{"formula": "Ni3AgN", "sg": "Pm-3m", "case": "biaxially strained by -3% in the (001) plane", "xc": "TM", "density of states within about 0.2 eV of the Fermi energy [states/eV per atom]": 0.919, "spin polarization P close to the Fermi level [%]": -16.60, "maximum local spin moment [μB]": 0.193, "strain energy [meV atom⁻¹]": 26.11, "mean in-plane stress (negative in compression) [GPa]": -13.52}
{"formula": "Sc2Ni4Zn5", "sg": "Fmmm", "xc": "r2SCAN meta-GGA", "mean Sc Bader volume [Å^3]": 11.9, "mean Ni Bader volume [Å^3]": 15.6, "mean Zn Bader volume [Å^3]": 15.0}
{"formula": "Nb14MoSn", "sg": "P4/mmm", "xc": "r2SCAN meta-GGA", "5p-projected electron count per Sn site in the occupied bands": 2.8, "tin 5p band centre (filled states only, Fermi level at zero) [eV]": -3.41}
{"formula": "Sc3ZnGa", "sg": "Cmcm", "xc": "r2SCAN meta-GGA", "average QTAIM charge of Sc [e]": 1.17, "average QTAIM charge of Zn [e]": -1.42, "average QTAIM charge of Ga [e]": -1.83}
{"formula": "BaDy2NiO5", "sg": "Immm", "xc": "r²SCAN+U", "mean Ba Bader volume [Å^3]": 22.9, "mean Dy Bader volume [Å^3]": 13.3, "mean Ni Bader volume [Å^3]": 8.5, "mean O Bader volume [Å^3]": 13.0}
{"formula": "CaLa2TiO6", "sg": "C2/m", "xc": "DFT (PBEsol)", "formation energy per atom [eV/atom]": -3.3}
{"formula": "Ti2TaPt", "sg": "P42/mmc", "xc": "r2SCAN meta-GGA", "magnitude of the spin contribution to the titanium magnetic moment in the presence of SOC [μB]": 0.26}
{"formula": "MgZn2S3", "sg": "P6_3mc", "xc": "r2SCAN meta-GGA", "a-axis lattice constant [Å]": 3.869, "lattice parameter c [Å]": 19.05}
{"formula": "TlGd(SeO4)2", "sg": "P-3m1", "xc": "r2SCAN meta-GGA", "EFG Vzz (Tl) [×10²¹ V/m²]": -2.57, "EFG asymmetry (Tl)": 0.00, "EFG Vzz (Gd) [×10²¹ V/m²]": -3.53, "EFG asymmetry (Gd)": 0.00, "modulus of the gadolinium nuclear quadrupole coupling e²Qq/h [MHz]": 109, "highest Gd NQR frequency [MHz]": 54.3}
{"formula": "ordered AgInTe0.5Se1.5", "sg": "C2", "case": "Gd(Ag) defect", "xc": "HSE06 hybrid DFT", "remark": "further charges may be stable; 4f levels left out", "E(2+/+) - E_VBM [eV]": 0.88, "E_CBM - E(2+/+) [eV]": 0.04, "E(+/0) - E_VBM [eV]": 0.92, "E_CBM - E(+/0) [eV]": 0.01}
{"formula": "ErPd2Si", "sg": "Pnma", "xc": "r2SCAN meta-GGA", "C11 [GPa]": 196, "C12 [GPa]": 116, "C13 [GPa]": 108, "C22 [GPa]": 248, "C23 [GPa]": 95.5, "C33 [GPa]": 199}
{"formula": "Mn2Ni8Ga3Al2Si", "sg": "R3m", "xc": "r2SCAN meta-GGA", "G [GPa]": 46, "tensile modulus [GPa]": 126}